DFT results

| Formula | Space group | Theory | Result |
|---|---|---|---|
| VCoP2 | Pmc2_1 | DFT-r2SCAN | unit-cell volume 98.72 Å³; number of atoms in the cell 8; volume per atom 12.34 Å³ |
| As2Te3O11 | P-1 | r²SCAN+rVV10 | conventional cell volume 463.7 Å³; number of formula units Z 2 |